LiAg3O2 (Pn-3m) by GGA-PBEsol -> unit-cell volume (Z = 2) 169.1 Å³